First-principles data

Compound	Space group	Method	Result
AgRuF7	Cm	r2SCAN	unit cell volume 666.0 Å³; number of formula units Z 4
BaNiSn3	I4mm	PBE	unit cell volume (Z = 2) 262.0 Å³; volume per atom 26.20 Å³
Al4GaAs2Sb3	Cm	r2SCAN	cell volume V (20 atoms) 533.1 Å³; volume per atom 26.65 Å³
BaAu5	P6/mmm	r2SCAN	cell volume V 133.5 Å³; number of atoms in the cell 6; volume per atom 22.25 Å³
GaB5N3Sb3	Cm	PBEsol	volume of the conventional unit cell 354.3 Å³; number of atoms in the cell 24
LiO	P-62m	PBE	cell volume (12 atoms) 102.6 Å³
Cd15Zn16AlPTe31	P1	HSEsol	conventional cell volume (Z = 1) 1947 Å³
Cs2Na2HgAs2	R-3m	PBEsol	cell volume (hexagonal axes, Z = 3) 780.1 Å³; volume per atom 37.15 Å³
MoInO4	Cmmm	r2SCAN	volume of the unit cell (12 atoms) 144.4 Å³
CsCuGe2	P4_2/mmc	HSE06	volume of the conventional unit cell (Z = 2) 422.6 Å³
CaF2-type platinum dialuminide	-	SevenNet-0 (machine-learned potential)	unit-cell volume 210.4 Å³; number of formula units Z 4; volume per atom 17.54 Å³
NbW6MoPt4	Pm	SevenNet-l3i5 (machine-learned potential)	unit cell volume 192.9 Å³; number of atoms in the cell 12